compound; symmetry; theory; DOS at EF [per eV per atom]
Ca4MgB3N6; Im-3m; r²SCAN; 0.57
Zr3ZnN; #63; r²SCAN; 0.67
Sc3Ru2In3; #189; r²SCAN; 0.72
Ta2VB6; P6/mmm; r²SCAN; 0.33
Ag6AuIn2; #12; r²SCAN; 0.27
Ba3Rh4Cu2; #12; r²SCAN; 0.54
YZrCu2Ga2; #187; r²SCAN; 0.38
Ca2Au3Ge; Pmm2; r²SCAN; 0.32
ScRu4Ga3; #47; r²SCAN; 0.61
LaTiIr2Ga; #119; r²SCAN; 0.73
LaNiRu; Imma; r²SCAN; 0.69
HfTa5W6; Immm; r²SCAN; 0.86